Calculated properties

Within DFT-r2SCAN, amorphous Si75Al13Ta12 oxide (remark: a learned potential made the glass) is found to have a theoretical electronic band gap taking tail states into account of 3.752 eV.

cubic AlZrRu2 [Fm-3m, No. 225] was studied in DFT-r2SCAN, where its bulk modulus K equals 203 GPa.

Within DFT-PBEsol, tetragonal Sn2AuCu2Ag [I4mm, No. 107] (+3.6% shear strain between [110] and [001]) is found to have a wavenumber of the lowest-lying optical phonon at the Brillouin zone centre (negative if imaginary) of 48.09 cm^-1.

monoclinic Cs2GeSe3 [C2/m, No. 12] was studied in perturbation theory (r2SCAN), where its ε∞ used in AMSET equals 4.0.

Within DFT-r2SCAN, Y3MgC [Pm-3m] is found to have an unscreened plasma energy of the conduction electrons of 2.07 eV, a lowest plasmon excitation energy of 12.58 eV, a solar absorptance of an opaque sample of 54 %, a daylight transmission at 10 nm thickness of 26 % and an average interband ε₂ between 800 and 2500 nm of 15.

orthorhombic PdCu3O4 [Cmmm, No. 65] was studied in r2SCAN+U, where its modulus of rigidity (G) equals 31 GPa and its Young's modulus equals 89 GPa.

Within DFT-r2SCAN, monoclinic In2Ag5F12 [C2/m, No. 12] is found to have a bulk modulus K of 39 GPa.

Within DFT-r2SCAN, orthorhombic Ga2NiY5 [Pbam, No. 55] is found to have an unscreened plasma energy of the conduction electrons of 1.94 eV, a lowest bare plasma energy over all polarisations of 1.44 eV, a lowest plasmon excitation energy of 13.08 eV, a localized surface plasmon resonance quality factor −ε1/ε2 at 633 nm of 0.28, a solar absorptance of an opaque sample of 44 % and a daylight transmission at 10 nm thickness of 33 %.

monoclinic CmSbBr6 [C2, No. 5] was studied in r2SCAN+rVV10, where its theoretical E_gap equals 2.87 eV.

The (010) surface of CsTmCdSe3 [Cmcm] was studied in r2SCAN+rVV10, where its surface energy per unit area equals 0.33 J/m².

cubic zinc sulfide (100) grown on cubic SrN2O6(100) was studied in r2SCAN+rVV10 with HSE06 band edges, where its valence-band offset (ZnS minus SrN2O6) equals 2.66 eV and its conduction-band offset (ZnS minus SrN2O6) equals 0.29 eV.

tetragonal GaCdNi4Ti2 [P4/mmm, No. 123] was studied in DFT-PBEsol, where its wavenumber of the lowest-lying optical phonon at the Brillouin zone centre (negative if imaginary) equals 55.45 cm^-1.

Within DFT-r2SCAN, monoclinic AlGaIn3P5 [Cm, No. 8] is found to have a CBM effective mass of 0.12 m_0.

Within DFT-HSE06, trigonal CGe5Si2 [P3m1, No. 156] is found to have a DOS near EF (about ±0.2 eV) of 0.057 states/eV per atom.

Within DFT-r2SCAN, rhombohedral InScY2S6 [R3, No. 146] is found to have a Fröhlich α (electrons) of 1.90, a binding energy of the electron polaron of 78 meV, a polaron effective mass m*p (electron) of 1.4 m_0, a hole Fröhlich coupling constant of 1.76 and a stabilisation energy of the hole polaron of 72 meV.

Within DFT-r2SCAN, orthorhombic Al6Au5O12 [Amm2, No. 38] is found to have a magnetization M of 0.00 μB/atom.

hexagonal Al3NiSc3Si2 [P-62m, No. 189] was studied in DFT-r2SCAN, where its stiffness coefficient c11 equals 208 GPa, its stiffness coefficient c12 equals 60.5 GPa, its stiffness coefficient c13 equals 69.1 GPa, its stiffness coefficient c33 equals 208 GPa and its stiffness coefficient c44 equals 111 GPa.

Ga substituting for Au (site 1 of 3) in Mg4YAu5 [P4/mmm] (1 in 20) was studied in SOGGA11, where its substitutional energy equals 0.76 eV.

Within DFT-r2SCAN, TaMn2FeC [P4/mmm] is found to have an optical absorption per unit volume of a small spherical particle in water between 400 and 700 nm of 7.6 μm²/μm³ and an optical absorption per unit volume of a small spherical particle in water between 700 and 1350 nm of 2.8 μm²/μm³.

lithium formate monohydrate (CH3LiO3) was studied in r2SCAN+rVV10, where its EFG Vzz (Li) equals -0.051 ×10²¹ V/m², its asymmetry parameter η of the Li EFG tensor equals 0.61, its Li quadrupolar coupling constant CQ (absolute value) equals 0.050 MHz, its maximum lithium nuclear quadrupole resonance (NQR) frequency equals 0.026 MHz, its EFG Vzz (C) equals 4.24 ×10²¹ V/m² and its asymmetry parameter η of the C EFG tensor equals 0.42.

Within DFT-r2SCAN, hexagonal Fe6Ta7B8 [P6/m, No. 175] is found to have an electron occupation of the 5d subshell per tantalum atom of 4.0, a centre of gravity of the occupied Ta 5d states with respect to the Fermi energy of -3.52 eV, an electron occupation of the 3d subshell per iron atom of 6.8, a centre of gravity of the occupied Fe 3d states with respect to the Fermi energy of -2.35 eV, an electron occupation of the 2p subshell per boron atom of 2.6 and a centre of gravity of the occupied B 2p states with respect to the Fermi energy of -4.80 eV.

Within DFT-r2SCAN, monoclinic Sn2Ag2La [C2/m, No. 12] is found to have an EFG Vzz (La) of 1.35 ×10²¹ V/m², an asymmetry parameter η of the La EFG tensor of 0.12, a La quadrupolar coupling constant CQ (absolute value) of 6.71 MHz and a maximum lanthanum nuclear quadrupole resonance (NQR) frequency of 1.44 MHz.

Within DFT-r2SCAN, ScZrTi2As2 [I4mm] is found to have a stiffness coefficient c11 of 195 GPa, a stiffness coefficient c12 of 107 GPa, a stiffness coefficient c13 of 70.6 GPa, a stiffness coefficient c33 of 262 GPa, a stiffness coefficient c44 of 80.5 GPa and a stiffness coefficient c66 of 123 GPa.

monoclinic CrRb2F8 [C2/m, No. 12] was studied in r2SCAN shifted to the HSE06 gap, where its b-axis refractive index at 589 nm equals 1.54.